Calculations on MgMn3Au2Te12 (space group Pm, #6) with r²SCAN yield a unit cell volume (Z = 1) of 526.5 Å³ and a volume per atom of 29.25 Å³.
With r²SCAN, we obtain for YNiRhGa2 (space group I-4m2) a conventional cell volume (10 atoms) of 168.4 Å³.
Calculations on Ti4TcSi3 (space group I4/mcm, #140) with r²SCAN yield a unit cell volume (Z = 4) of 470.7 Å³.
With r2SCAN+rVV10, we obtain for Ge6SnTe8 (space group R-3) a cell volume (hexagonal axes) of 1392 Å³, a number of formula units Z of 3 and a volume per atom of 30.94 Å³.
Calculations on AgGaPH (space group P3m1) with HSE yield a unit-cell volume of 65.88 Å³ and a number of atoms in the cell of 4.
With r2SCAN+rVV10, we obtain for Nb3Ru6AlAg2 (space group Immm, #71) a unit-cell volume (24 atoms) of 358.7 Å³.
With r²SCAN, we obtain for MoCu6 (space group P-1) a volume of the conventional unit cell of 510.3 Å³, a number of atoms in the cell of 42 and a volume per atom of 12.15 Å³.
Calculations on CsFeTi2Te2 (space group P4/mmm, #123) with r²SCAN yield a unit-cell volume of 175.1 Å³, a number of atoms in the cell of 6 and a volume per atom of 29.19 Å³.
Calculations on Sc2SiGe (space group Pm, #6) with r²SCAN yield a volume of the unit cell of 74.19 Å³ and a number of formula units Z of 1.
With r2SCAN+U+rVV10, we obtain for AlMoO3 (space group R-3, #148) a volume of the conventional unit cell (hexagonal axes, Z = 6) of 302.4 Å³ and a volume per atom of 10.08 Å³.
Calculations on NaLiRaSnSe4 (space group I-4) with HSE yield a unit cell volume of 470.2 Å³, a number of formula units Z of 2 and a volume per atom of 29.39 Å³.
With GGA-PBEsol, we obtain for ZrTaZn4 (space group F-43m) a volume of the unit cell (24 atoms) of 364.6 Å³.
With r²SCAN, we obtain for cubic antiperovskite Mg3SbN a cell volume V of 81.95 Å³ and a number of formula units Z of 1.
Calculations on Sr2Sb2BiP (space group Imma, #74) with r²SCAN yield a conventional cell volume (Z = 4) of 788.0 Å³.
With r2SCAN+rVV10, we obtain for Tl2NbI5 (space group P4/mmm) a cell volume V (8 atoms) of 340.2 Å³.
Calculations on δ′-NbN (space group P63/mmc) with GGA-PBEsol yield a cell volume (Z = 2) of 42.07 Å³ and a volume per atom of 10.52 Å³.
Calculations on Y3Be2P4N11 (space group P4bm, #100) with PBE0 yield a volume of the unit cell (40 atoms) of 436.0 Å³.
With r²SCAN, we obtain for B2O3-II a conventional cell volume (20 atoms) of 149.0 Å³.
Calculations on HfWO4 (space group Cmmm) with CHGNet 0.3.0 (machine-learned potential) (remark: doubtful: it relaxed to a cell whose proportions differ from the given one's by over 8%) yield a cell volume (Z = 2) of 152.3 Å³.
With HSE, we obtain for CdMn2O4 (space group Imma, #74) a cell volume (28 atoms) of 332.4 Å³.
With r2SCAN+rVV10, we obtain for AgSeO3 (space group C2/m, #12) a unit-cell volume of 310.4 Å³ and a number of formula units Z of 4.
Calculations on HfSc5Ru8In2 (space group P2/m, #10) with N12 (remark: doubtful: the cell isn't fully relaxed) yield a unit-cell volume (16 atoms) of 257.3 Å³.
Calculations on Ca3Pt2Au (space group P4/mmm, #123) with GGA-PBEsol yield a volume of the unit cell (Z = 1) of 126.6 Å³.
Calculations on Zr3Pb2N2 (space group R-3m, #166) with r²SCAN yield a cell volume V (hexagonal axes, 21 atoms) of 399.0 Å³.